Calculated properties

| crystal | space group | theory | vibrational entropy at 50 K [J/(mol K)] | vibrational entropy at 100 K [J/(mol K)] | vibrational entropy at 200 K [J/(mol K)] | vibrational entropy at 298 K [J/(mol K)] | vibrational entropy at 600 K [J/(mol K)] | vibrational entropy at 1000 K [J/(mol K)] |
|---|---|---|---|---|---|---|---|---|
| NdKTe4 | #125 | r²SCAN+rVV10 | 52.2 | 126.0 | 219.6 | 277.8 | 381.0 | 457.2 |
| Ag2CuInS4 | I-4 | DFT-r2SCAN | 51.2 | 116.0 | 218.4 | 289.6 | 424.0 | 524.0 |
| AuOF | R-3 | DFT-r2SCAN | 11.7 | 29.1 | 56.4 | 77.7 | 123.0 | 159.6 |
| Sb4Se3 | R-3m | r²SCAN+rVV10 | 59.5 | 142.1 | 249.9 | 317.1 | 437.5 | 526.4 |
| MnAl2AsO8 | Cmmm | r²SCAN+U | 2 | 18 | 80 | 149 | 317 | 460 |
| PtCs2H4 | #136 | DFT-r2SCAN | 56.0 | 102.9 | 158.9 | 198.1 | 282.1 | 357.0 |
| AlMgGd3S7 | #173 | DFT-r2SCAN | 35 | 109 | 248 | 350 | 548 | 698 |
| Na2B2S5 | #62 | DFT-r2SCAN | 36.9 | 96.3 | 188.1 | 255.6 | 392.4 | 502.2 |
| BaB2C2 | #140 | DFT-r2SCAN | 7.5 | 22.5 | 50.5 | 75.0 | 136.5 | 193.0 |
| BiAgSCl2 | #63 | DFT-r2SCAN | 44.0 | 94.5 | 165.5 | 212.0 | 297.0 | 360.5 |
| ZnCaSrP2 | #36 | DFT-r2SCAN | 14.5 | 50.0 | 113.5 | 158.0 | 241.5 | 304.5 |
| silver hexafluorotantalate (AgTaF6) | #163 | DFT-r2SCAN | 57.6 | 116.8 | 204.8 | 268.8 | 395.2 | 493.6 |
| RbPSeS2 | Immm | r²SCAN+rVV10 | 34.0 | 77.5 | 139.0 | 181.5 | 263.0 | 325.0 |
| InSmBa3S6 | #167 | r²SCAN+rVV10 | 48 | 142 | 292 | 392 | 578 | 716 |
| Ba3SrO4 | Cmmm | DFT-r2SCAN | 32.8 | 99.2 | 204.0 | 276.0 | 410.4 | 511.2 |
| lanthanum hypophosphite (La(H2PO2)3) | #2 | DFT-r2SCAN | 24 | 77 | 174 | 248 | 422 | 586 |